First-principles data

We ran DFT-PBEsol on Au3Cd (space group Fm-3m, no. 225) and found that its conventional cell volume (Z = 4) is 284.2 Å³.

When LaPbS2Cl (space group P2_1/m, no. 11) is calculated with DFT-HSE06, the volume of the conventional unit cell is 344.8 Å³, the number of atoms in the cell is 10 and the volume per atom is 34.48 Å³.

We ran DFT-PBEsol on YMgCdIn (space group F-43m, no. 216) and found that its volume of the conventional unit cell (Z = 4) is 367.8 Å³.

When B7PO12 (space group P1, no. 1) is calculated with DFT-PBE, the volume of the conventional unit cell is 643.8 Å³ and the number of formula units Z is 1.

When CoPt2Al4 (space group R-3m) is calculated with PET-OMat-S (machine-learned potential), the volume of the unit cell (hexagonal axes) is 312.5 Å³ and the number of atoms in the cell is 21.

When Fe2CdSi (space group P4/mmm, no. 123) is calculated with r2SCAN-L (remark: doubtful), the unit cell volume is 52.80 Å³ and the number of formula units Z is 1.

We ran DFT (LDA) on sodium chloride and found that its unit cell volume is 165.1 Å³ and its number of atoms in the cell is 8.

When Pt2ZnGe2 (space group P-3m1, no. 164) is calculated with HISS+SOC, the volume of the conventional unit cell is 82.91 Å³ and the number of formula units Z is 1.

When AgBiCr4O14 (space group I4) is calculated with DFT-PBE, the volume of the conventional unit cell (40 atoms) is 617.6 Å³.

We ran DFT-r2SCAN on In4N2PBi (space group P3m1) and found that its unit cell volume is 181.8 Å³ and its number of atoms in the cell is 8.

When ZnBe4S2Se3 (space group Imm2, no. 44) is calculated with DFT-r2SCAN, the unit-cell volume (Z = 2) is 341.4 Å³.

When La2W (space group I4/mmm, no. 139) is calculated with DFT-PBEsol, the cell volume is 166.1 Å³, the number of atoms in the cell is 6 and the volume per atom is 27.69 Å³.